First-principles data

DFT-r2SCAN predicts that barium monoferrite (BaFe2S4) has a magnetization M of 0.00 μB/atom.
DFT-r2SCAN predicts that HfMoTe2S2 in P3m1 has a magnetization M of 0.00 μB/atom.
r2SCAN+rVV10 predicts that the (001) surface of α-Sr2VO4 in I4/mmm (18.9 Å film) has a magnetization M of 0.14 μB/atom.
DFT-r2SCAN gives rubidium manganese oxide (Rb3MnO4) in I-42m (constrained to the K3MnO4 lattice) a magnetization M of 0.25 μB/atom.
GAM gives Ta4RuCo7 in P2/m (+2.4% biaxial strain in the (001) plane) a magnetization M of 0.72 μB/atom.
r2SCAN+rVV10 predicts that KSnAs in P63mc has a magnetization M of 0.00 μB/atom.
r2SCAN+U+rVV10 gives Tl4VCl7 in C2/m a magnetization M of 0.00 μB/atom.
DFT-r2SCAN predicts that intermetallic RuCo2Ni2 in R-3m (biaxially strained by +0.8% in the (0001) plane) has a magnetization M of 1.04 μB/atom.
DFT-r2SCAN gives intermetallic HfZrTaW3 in R3m a magnetization M of 0.00 μB/atom.
r2SCAN+rVV10 gives barium gadolinium silver selenide (Ba2GdAg5Se6) in C2/m a magnetization M of 0.00 μB/atom.
DFT-r2SCAN predicts that Sc2CF2 in P-3m1 has a magnetization M of 0.00 μB/atom.
DFT-HSE06 gives Be2AlPN4 in P-4m2 a magnetization M of 0.00 μB/atom.
DFT-r2SCAN predicts that platinum iodide (PtI2) in Im-3m has a magnetization M of 0.00 μB/atom.
r2SCAN+rVV10 predicts that bismuth iron oxide (Bi2FeO6) in P42/mnm has a magnetization M of 0.00 μB/atom.
r2SCAN+rVV10 gives gadolinium uranium telluride (GdUTe6) in Amm2 a magnetization M of 0.33 μB/atom.
DFT-r2SCAN gives MgMnV(PO4)2F2 in P-1 a magnetization M of 0.00 μB/atom.